Simulation summary

At the r2SCAN+rVV10, harmonic level, cesium tin(IV) iodide (Cs2SnI6) (Fm-3m) (element: Cs) shows a band-edge frequency ratio f_upper/f_lower of the first phononic bandgap calculated with r2SCAN (1 if no gap exists) of 1.16, a vibrational zero-point energy at the r²SCAN level of 12.9 meV/atom, a harmonic vibrational entropy at 298 K from r2SCAN of 511.2 J/(mol K), a harmonic phonon specific heat C_ph at 298 K using the r2SCAN functional of 221.4 J/(mol K), a mean vibration frequency of cesium atoms with the r²SCAN meta-GGA of 43 cm⁻¹ and a 1D u_rms(Cs) at 298 K (r2SCAN) of 0.197 angstrom. According to r2SCAN, harmonic, double perovskite Ba2YSbO6 (Fm-3m) (element: Y) has a band-edge frequency ratio f_upper/f_lower of the first phononic bandgap calculated with r2SCAN (1 if no gap exists) of 1.13, a vibrational zero-point energy at the r²SCAN level of 55.0 meV/atom, a harmonic vibrational entropy at 298 K from r2SCAN of 249 J/(mol K), a r2SCAN octahedral tilt mode frequency (negative if imaginary) of 26 cm⁻¹, a mean vibration frequency of yttrium atoms with the r²SCAN meta-GGA of 212 cm⁻¹ and a ⟨F⟩_Y (r²SCAN) of 270 N/m. At the r2SCAN, harmonic level, sodium bisulfate (NaHSO4) (P1) shows a band-edge frequency ratio f_upper/f_lower of the first phononic bandgap calculated with r2SCAN (1 if no gap exists) of 1.58, a vibrational zero-point energy at the r²SCAN level of 118.8 meV/atom, a harmonic vibrational entropy at 298 K from r2SCAN of 132.3 J/(mol K) and a harmonic phonon specific heat C_ph at 298 K using the r2SCAN functional of 106.4 J/(mol K). Experimentally, NaHSO4 (P-1) has a standard entropy of 113 J/(mol K) (298 K). At the r2SCAN, harmonic level, Rb2AgBi (Cmcm) (element: Rb) shows a band-edge frequency ratio f_upper/f_lower of the first phononic bandgap calculated with r2SCAN (1 if no gap exists) of 1.48, a vibrational zero-point energy at the r²SCAN level of 12.1 meV/atom, a harmonic vibrational entropy at 298 K from r2SCAN of 228.8 J/(mol K), a mean vibration frequency of rubidium atoms with the r²SCAN meta-GGA of 61 cm⁻¹, a ⟨F⟩_Rb (r²SCAN) of 20 N/m and a 1D u_rms(Rb) at 0 K (r2SCAN) of 0.0611 angstrom. At the r2SCAN, harmonic level, lithium peroxide (Li2O2) (P-62m) shows a band-edge frequency ratio f_upper/f_lower of the first phononic bandgap calculated with r2SCAN (1 if no gap exists) of 1.26, a vibrational zero-point energy at the r²SCAN level of 74.3 meV/atom and a harmonic vibrational entropy at 298 K from r2SCAN of 60.0 J/(mol K). In the lab, Li2O2 (P63/mmc) shows a standard entropy of 13.5 cal/(mol K) (298 K). According to r2SCAN, harmonic, CaRhH3 (Pm-3m) (element: Rh) has a band-edge frequency ratio f_upper/f_lower of the first phononic bandgap calculated with r2SCAN (1 if no gap exists) of 2.51, a vibrational zero-point energy at the r²SCAN level of 117.1 meV/atom, a harmonic vibrational entropy at 298 K from r2SCAN of 72.5 J/(mol K), a mean vibration frequency of rhodium atoms with the r²SCAN meta-GGA of 149 cm⁻¹, a ⟨F⟩_Rh (r²SCAN) of 178 N/m and a 1D u_rms(Rh) at 0 K (r2SCAN) of 0.0356 angstrom. According to r2SCAN+rVV10, harmonic, palladium(II) chloride (PdCl2) (Imma) has a band-edge frequency ratio f_upper/f_lower of the first phononic bandgap calculated with r2SCAN (1 if no gap exists) of 1.2, a vibrational zero-point energy at the r²SCAN level of 35.8 meV/atom, a harmonic vibrational entropy at 298 K from r2SCAN of 99.9 J/(mol K) and a harmonic phonon specific heat C_ph at 298 K using the r2SCAN functional of 68.4 J/(mol K). Experiment gives PdCl2 (phase not stated) a standard entropy of 105 J/(mol K) (298 K) and a heat capacity of 75.3 J/(mol K) (298.15 K). According to r2SCAN, harmonic, GdReH9 (P-6m2) (element: H) has a band-edge frequency ratio f_upper/f_lower of the first phononic bandgap calculated with r2SCAN (1 if no gap exists) of 1.53, a vibrational zero-point energy at the r²SCAN level of 174.8 meV/atom, a harmonic vibrational entropy at 298 K from r2SCAN of 124 J/(mol K), a mean vibration frequency of hydrogen atoms with the r²SCAN meta-GGA of 1126 cm⁻¹, a ⟨F⟩_H (r²SCAN) of 92 N/m and a 1D u_rms(H) at 0 K (r2SCAN) of 0.1416 angstrom. At the r2SCAN, harmonic level, Mg3Sc2Si3O12 (Pnma) shows a band-edge frequency ratio f_upper/f_lower of the first phononic bandgap calculated with r2SCAN (1 if no gap exists) of 1.24, a vibrational zero-point energy at the r²SCAN level of 86.4 meV/atom and a harmonic vibrational entropy at 298 K from r2SCAN of 280 J/(mol K). At the harmonic phonons (r2SCAN, with PBEsol's Born charges) level, CuNbO3F (P-1) shows a band-edge frequency ratio f_upper/f_lower of the first phononic bandgap calculated with r2SCAN (1 if no gap exists) of 1.14, a min ω_opt(Γ) (r2SCAN, < 0 if imaginary) of 100 cm⁻¹ and a harmonic phonon specific heat C_ph at 298 K using the r2SCAN functional of 115.8 J/(mol K). According to r2SCAN+rVV10, harmonic, Cs2P4S11 (C2) has a band-edge frequency ratio f_upper/f_lower of the first phononic bandgap calculated with r2SCAN (1 if no gap exists) of 1.05, a vibrational zero-point energy at the r²SCAN level of 47.2 meV/atom, a harmonic vibrational entropy at 298 K from r2SCAN of 517 J/(mol K) and a harmonic phonon specific heat C_ph at 298 K using the r2SCAN functional of 360 J/(mol K). At the r2SCAN+rVV10, harmonic level, Co2TiTa2Te4 (P-3m1) shows a band-edge frequency ratio f_upper/f_lower of the first phononic bandgap calculated with r2SCAN (1 if no gap exists) of 1, a vibrational zero-point energy at the r²SCAN level of 29.0 meV/atom and a harmonic vibrational entropy at 298 K from r2SCAN of 321.3 J/(mol K).